Task: estimate the r2SCAN result for the (10-10) surface of AlGe2Si2As (P3m1) (remark: may be polar).
Answer: surface energy γ 1.31 J/m²

Q: What does r2SCAN give for a (1 1 0) slab of YCu4Al8 intermetallic (I4/mmm, No. 139) (terminated by a half layer of YCu2, with 2 Al beneath)?
A: The surface energy γ is 1.48 J/m².

Q: What does TM give for the (11-20) surface of HfTe (P-6m2) (5.5 Å film) (remark: doubtful: it includes the strain energy of another functional's geometry)?
A: The surface energy γ is 1.17 J/m².

Task: estimate the r2SCAN result for a (1 1 1) slab of potassium indium antimonide (K2InSb) (Cmcm, No. 63) (remark: perhaps lowered by a distortion).
Answer: surface energy γ 0.05 J/m²

Q: What does r2SCAN give for the (211) surface of HfW2N4 (Pnnm)?
A: The surface energy γ is 2.38 J/m².

Q: What does r2SCAN give for a (1 1 6) slab of AsCuGa2S2 (I-4m2, No. 119)?
A: The surface energy γ is 0.54 J/m².

Q: What does r2SCAN give for the (130) surface of NaFe4N4 (I4/m)?
A: The surface energy γ is 1.19 J/m².

Task: estimate the HSE06 result for a (1 0 0) slab of rubidium metaphosphate (P2_1/c, No. 14) (11.9 Å thick film).
Answer: surface energy γ 0.25 J/m²

Task: estimate the r2SCAN result for the (0001) surface of Ca3YNi8 (R3m).
Answer: surface energy γ 1.15 J/m²

Q: What does LDA give for the (11-20) surface of Al5P2As2Sb (R3m) (4.0 Å film) (remark: doubtful: it includes the strain energy of another functional's geometry)?
A: The surface energy γ is 0.72 J/m².

Task: estimate the r2SCAN+rVV10 result for a (0 1 0) slab of Br3NbSe (P2/c, No. 13).
Answer: surface energy γ 0.13 J/m²

Q: What does r2SCAN+rVV10 give for a (11-20) slab of tellurium (R-3, No. 148) (Te-terminated, with Te and Te beneath)?
A: The surface energy γ is 0.38 J/m².

Task: estimate the r2SCAN result for a (1 1 0) slab of platinum indium gallium oxide (PtIn6Ga2O8) (Fm-3m, No. 225) (terminated by a half layer of In, with 2 O beneath).
Answer: surface energy γ 0.89 J/m²

Q: What does r2SCAN give for a (3-1-21) slab of GaGeNaO4 (R3, No. 146) (remark: perhaps lowered by a distortion)?
A: The surface energy γ is 1.18 J/m².

Q: What does PET-MAD-S 1.6 (machine-learned potential) give for the (010) surface of WMoGe2Si2 (Amm2) (6.9 Å film)?
A: The surface energy γ is 1.87 J/m².

Task: estimate the PBEsol result for a (0 1 0) slab of AsSe4Th5 (Immm, No. 71).
Answer: surface energy γ 0.80 J/m²

Q: What does r2SCAN+rVV10 give for a (10-14) slab of potassium indium oxide (KInO2) (R-3m, No. 166)?
A: The surface energy γ is 0.75 J/m².

Task: estimate the r2SCAN result for a (10-10) slab of AgBr3Pb3Se4Si (P6_3, No. 173) (alternative slab cut).
Answer: surface energy γ 0.19 J/m²

Q: What does r2SCAN give for the (20-1) surface of CsGd2CuTe4 (C2/m) (remark: may be polar)?
A: The surface energy γ is 0.39 J/m².

Q: What does r2SCAN give for a (1 1 1) slab of nickel thorium nitride (NiTh4N4) (P4/nmm, No. 129) (without spin polarization)?
A: The surface energy γ is 1.42 J/m².

Task: estimate the r2SCAN+rVV10 result for a (10-14) slab of rubidium indium bromide (RbInBr2) (R-3m, No. 166).
Answer: surface energy γ 0.15 J/m²

Q: What does r2SCAN give for a (1 0 3) slab of CaCu2Ga8 intermetallic (I4/mmm, No. 139)?
A: The surface energy γ is 0.91 J/m².

Q: What does r2SCAN+rVV10 give for the (210) surface of HgZn3Se4 (Pmn21)?
A: The surface energy γ is 0.43 J/m².

Task: estimate the r2SCAN result for a (1 1 0) slab of cesium thallium bismuth oxide (Cs2TlBiO3) (P2_13, No. 198).
Answer: surface energy γ 0.23 J/m²